DFT results

antiferroelectric potassium cyanide was studied in r²SCAN0, where its conventional cell volume equals 134.8 Å³ and its number of formula units Z equals 2.

Ge4SSe2Te (P4mm) was studied in PET-OMat-S (machine-learned potential), where its volume of the conventional unit cell equals 192.3 Å³, its number of formula units Z equals 1 and its volume per atom equals 24.04 Å³.

Within mBEEF, PdAgZnIn (F-43m) is found to have a unit cell volume of 263.6 Å³ and a number of formula units Z of 4.

GdMg2Cu (Cmcm) was studied in r²SCAN, where its volume of the unit cell equals 348.2 Å³ and its number of atoms in the cell equals 16.

Within r²SCAN, La4Ni3PtSi4 (C2) is found to have a unit cell volume of 501.3 Å³ and a number of formula units Z of 2.

Within r²SCAN, Rh2Si (Pnma) is found to have a unit cell volume of 157.8 Å³ and a number of atoms in the cell of 12.

Within GGA-PBEsol, WAg (Cmme) is found to have a unit cell volume of 130.2 Å³ and a number of atoms in the cell of 8.

Within r²SCAN, Ba4Ir4CdTl (Pmmm) is found to have a cell volume of 269.5 Å³, a number of formula units Z of 1 and a volume per atom of 26.95 Å³.

Within r²SCAN, cesium (Cs) (Im-3m) is found to have a volume of the unit cell (2 atoms) of 247.0 Å³ and a volume per atom of 123.5 Å³.

Within non-SCC DFTB (tight binding), 3C-SiC (F-43m) is found to have a cell volume of 84.27 Å³ and a number of atoms in the cell of 8.

Within r²SCAN, PbCu2O2 (I4_1/amd) is found to have a unit cell volume of 299.8 Å³ and a number of atoms in the cell of 20.

ZnGeAs2 (R3m) was studied in vdW-DF-cx, where its unit cell volume (hexagonal axes) equals 280.4 Å³ and its number of atoms in the cell equals 12.

Within r²SCAN, Ruddlesden-Popper Sr3Fe2O6 (I4/mmm) is found to have a volume of the conventional unit cell (Z = 2) of 301.6 Å³.

Within r²SCAN+rVV10+SOC, WNbCu3Al3 (P4mm) is found to have a cell volume (Z = 1) of 113.0 Å³ and a volume per atom of 14.12 Å³.

Sc3Zn4Si2 (P-62m) was studied in WC, where its unit-cell volume equals 143.4 Å³ and its number of atoms in the cell equals 9.

SrRh2Si2 (I4/mmm) was studied in r²SCAN, where its volume of the unit cell equals 179.8 Å³ and its number of formula units Z equals 2.